Calculated properties

## TlPtSbO$_6$ [#149]
MACE-MPA-0 (machine-learned potential) results
volume of the unit cell (Z = 1): 119.3 Å³

## Nb6AlSb [Pm-3]
r2SCAN results
volume of the unit cell (Z = 1): 143.6 Å³
volume per atom: 17.95 Å³

## Au$_4$MoTe$_4$ [#1]
r2SCAN+rVV10 results
volume of the unit cell (Z = 8): 1725 Å³

## C14 MgCo$_2$
r2SCAN results
volume of the unit cell: 158.4 Å³
number of atoms in the cell: 12

## MnFe$_3$Ni$_{12}$ [#123]
SevenNet-0 (machine-learned potential) results
volume of the unit cell (16 atoms): 177.6 Å³

## Hg2TeS [R-3m]
LDA results
volume of the unit cell (hexagonal axes): 276.5 Å³
number of formula units Z: 3
volume per atom: 23.04 Å³

## W$_2$CuNiAl$_8$ [#123]
r2SCAN results
volume of the unit cell: 209.0 Å³
number of formula units Z: 1

## Zr5Zn4Al [P4/mmm]
WC results
remark: doubtful: it relaxed to a cell whose proportions differ from the given one's by over 8%
volume of the unit cell (Z = 1): 179.8 Å³
volume per atom: 17.98 Å³

## BaCd$_2$As$_2$ [#139]
HSE06+D3 results
volume of the unit cell: 248.6 Å³
number of formula units Z: 2

## Sn$_{11}$C [#156]
HSE06 results
volume of the unit cell (12 atoms): 383.1 Å³
volume per atom: 31.93 Å³

## Sc$_2$(CN$_2$)$_3$ [#167]
r2SCAN results
volume of the unit cell (hexagonal axes, 66 atoms): 890.3 Å³

## cubic BaSrHf2O6 (barium strontium hafnium oxide) [Fm-3m]
PBE results
volume of the unit cell: 578.6 Å³
number of atoms in the cell: 40

## Ti$_2$(CN$_2$)N$_2$ [#164]
r2SCAN+rVV10 results
volume of the unit cell: 72.87 Å³
number of formula units Z: 1

## TcCl$_6$ [#162]
rev-vdW-DF2 results
volume of the unit cell (7 atoms): 159.8 Å³

## NpS2 [P4/nmm]
AM05 results
volume of the unit cell: 109.6 Å³
number of atoms in the cell: 6
volume per atom: 18.27 Å³

## TlSmS$_2$ [#166]
r2SCAN+rVV10 results
volume of the unit cell (hexagonal axes): 322.1 Å³
number of atoms in the cell: 12

## BP [#194]
PBEsol results
volume of the unit cell (Z = 2): 40.42 Å³

## Al$_2$S$_3$ [#9]
PBEsol results
volume of the unit cell: 425.6 Å³
number of atoms in the cell: 20

## TaNbNi2 [Imma]
PBEsol results
volume of the unit cell: 225.6 Å³
number of atoms in the cell: 16
volume per atom: 14.10 Å³

## CoGe [Pnma]
PET-OMat-S (machine-learned potential) results
volume of the unit cell (Z = 4): 106.5 Å³

## In2GaN3 [P-3m1]
PBEsol results
volume of the unit cell (Z = 1): 69.09 Å³

## Y$_4$Pd$_3$Ga$_{16}$ [#123]
r2SCAN results
volume of the unit cell (Z = 1): 419.1 Å³

## Ti$_2$CGe MAX phase [#194]
MS-PBEl results
volume of the unit cell: 106.7 Å³
number of atoms in the cell: 8
volume per atom: 13.33 Å³

## Ba$_6$AsTe$_2$At$_3$ [#12]
r2SCAN+rVV10 results
volume of the unit cell (24 atoms): 1039 Å³
volume per atom: 43.29 Å³